Simulation summary

compound & symmetry & system & functional & remark & result \\
\hline
VNiBi intermetallic & P6$_{3}$/mmc & - & PBEsol+DMFT & not the ground state & maximum long-time d-shell magnetic moment in the paramagnetic phase 1.836 Bohr magnetons; max. d-shell μ$_{inst}$ 2.577 Bohr magnetons; effective mass enhancement 3.219 \\
CoPt intermetallic & P4/nmm & (001) face, 7.2 Å film & PBEsol+DMFT & - & maximum long-time d-shell magnetic moment in the paramagnetic phase 1.249 Bohr magnetons; max. d-shell μ$_{inst}$ 1.785 Bohr magnetons; effective mass enhancement 2.966 \\
Zr2Fe3Co & P63/mmc & - & PBEsol+DMFT & - & maximum long-time d-shell magnetic moment in the paramagnetic phase 0.760 Bohr magnetons; max. d-shell μ$_{inst}$ 1.952 Bohr magnetons; effective mass enhancement 1.927 \\
1T-NbTe$_{2}$ & P$\bar{3}$m1 & - & PBEsol+DMFT & - & maximum long-time d-shell magnetic moment in the paramagnetic phase 0.220 Bohr magnetons; max. d-shell μ$_{inst}$ 1.786 Bohr magnetons; effective mass enhancement 1.168 \\
WRh$_{2}$Cu intermetallic & I4/mmm & - & PBEsol+DMFT & - & maximum long-time d-shell magnetic moment in the paramagnetic phase 0.049 Bohr magnetons; max. d-shell μ$_{inst}$ 1.244 Bohr magnetons; effective mass enhancement 1.060 \\
BeMn$_{3}$O$_{6}$ (beryllium manganese oxide) & R3 & - & PBEsol+DMFT & - & maximum long-time d-shell magnetic moment in the paramagnetic phase 4.809 Bohr magnetons; max. d-shell μ$_{inst}$ 4.829 Bohr magnetons \\
Fe$_{5}$Co$_{2}$Pd intermetallic & I$\bar{4}$m2 & +1.5% biaxial strain in the (001) plane, other dimensions held & PBEsol+DMFT & - & maximum long-time d-shell magnetic moment in the paramagnetic phase 2.389 Bohr magnetons; max. d-shell μ$_{inst}$ 2.675 Bohr magnetons \\
Cr3N2 & R-3m & -2.4% uniaxial strain along [1-100], other dimensions held & PBEsol+DMFT & - & maximum long-time d-shell magnetic moment in the paramagnetic phase 0.242 Bohr magnetons; max. d-shell μ$_{inst}$ 1.940 Bohr magnetons; effective mass enhancement 1.363 \\